Crystal & Space group & Theory & D$_{calc}$ [g cm⁻³] & Signed distance to the hull of all other phases (positive above) [meV per atom] & Cohesive energy E$_c$ [eV/atom] & Density of states at the Fermi level [per eV per atom] \\
\hline
Mn3SnN & Cmcm & r2SCAN & 6.76 & 24 & 3.85 & 0.25 \\